At the r²SCAN level, Na3U2HfN6 (C2/m) shows a total spin moment of 0.00 μB/formula unit.
At the r²SCAN level, Y2NiCoO6 (P-6m2) (remark: not the ground state) shows a net magnetic moment of 2.71 μB/formula unit.
According to r²SCAN+rVV10, EuSb2F12 (C2) has a total spin moment per formula unit of 6.96 μB.
According to r²SCAN+rVV10, SrPb2S3 (C2/m) has a total spin moment of 0.00 μB/formula unit.
According to HSE06, Pb7Ni8TiI8O48 (P1) (remark: the magnetic order is undecided) has a magnetic moment per formula unit of 0.00 μB.
According to PBEsol, FeCu3 (I4/mmm) (remark: another spin order may be lower) has a net magnetic moment of 2.77 μB/formula unit.
According to r²SCAN+rVV10, Zr4HCl4 (R3m) (remark: the magnetic order is undecided) has a magnetic moment of 0.42 μB per formula unit.
According to r²SCAN+U, rhombohedral GaF3 has a magnetic moment of 0.00 μB/formula unit.
According to r²SCAN, RbSc22C17 (P-1) has a total spin moment per formula unit of 0.00 μB.
At the r²SCAN+U level, K2Na4Fe2O5 (P4_2/mnm) shows a total spin moment of 0.00 μB per formula unit.
At the r²SCAN level, SrLaTiO4 (I4mm) shows a total spin moment per formula unit of 0.00 μB.
According to r²SCAN+U, Sr2FeRuO6 (R-3) has a net magnetic moment of 0.00 μB per formula unit.